According to r2SCAN+rVV10, Ba2OSe (I-42d, no. 122) has an effective mass of electrons of 0.33 m_e. At the r2SCAN+rVV10 level, KReO2F4 (P-421m, no. 113) shows an effective mass of electrons of 30.00 m_e. At the DFT (r2SCAN) level, RbAg3Zn4F12 (Im-3, no. 204) shows an effective mass of electrons of 0.45 m_e. According to r2SCAN+rVV10, C2H5LiS (P21/c, no. 14) has an effective mass of electrons of 0.97 m_e. According to DFT (r2SCAN), RbNa3Pa4O12 (Im-3) has an effective mass of electrons of 5.10 m_e. At the r2SCAN+rVV10 level, BaMnGeS4 (Fdd2, no. 43) shows an effective mass of electrons of 1.80 m_e. At the r2SCAN+rVV10 level, ordered Rb0.5K1.5S (Pmc21, no. 26) shows an effective mass of electrons of 0.34 m_e. At the DFT (r2SCAN) level, Ba2Cu2TeSeF2 (P4mm, no. 99) shows an effective mass of electrons of 0.39 m_e. According to rVV10, VPb2I6 (C2/m, no. 12) (remark: doubtful) has an effective mass of electrons of 1.59 m_e. At the mBEEF level, C7H8N4Te (P21) (-3% biaxial strain in the (010) plane, other dimensions held) (remark: doubtful) shows an effective mass of electrons of 4.88 m_e. According to DFT (r2SCAN), K2CuF5 (P4/mmm, no. 123) has an effective mass of electrons of 2.90 m_e. According to r2SCAN+rVV10, C6H9FO4 (P212121, no. 19) has an effective mass of electrons of 11.00 m_e. According to r2SCAN+rVV10, C7H7ClO4 (P-1, no. 2) has an effective mass of electrons of 10.00 m_e. According to r2SCAN+rVV10, Ag2SiTe3 (Cmc21, no. 36) has an effective mass of electrons of 0.34 m_e. At the DFT (r2SCAN) level, RbBrF2 (R-3m, no. 166) shows an effective mass of electrons of 1.16 m_e. According to r2SCAN+D3(BJ), CH6N4O4 (P21/c, no. 14) (at 4 GPa) (remark: doubtful) has an effective mass of electrons of 3.91 m_e. According to r2SCAN+rVV10, C14H15N5O4 (P-1, no. 2) has an effective mass of electrons of 18.00 m_e. At the DFT (r2SCAN) level, Cd3WN4 (I-42m, no. 121) shows an effective mass of electrons of 0.72 m_e. According to r2SCAN+rVV10, CsTlRuBr6 (P312) has an effective mass of electrons of 6.90 m_e. According to r2SCAN+rVV10, ordered NaIn1.5Ga0.5Br3 (C2/m, no. 12) has an effective mass of electrons of 0.38 m_e. According to DFT (r2SCAN), Ta2Si2O8(SO4) (Cc, no. 9) has an effective mass of electrons of 6.00 m_e. At the hybrid DFT (HSE06) level, TlSbF6 (R-3, no. 148) shows an effective mass of electrons of 0.81 m_e. At the DFT (r2SCAN) level, KSrTbWO6 (F-43m, no. 216) shows an effective mass of electrons of 0.68 m_e. At the DFT (r2SCAN) level, LiAcAsH (P4/nmm, no. 129) shows an effective mass of electrons of 0.35 m_e.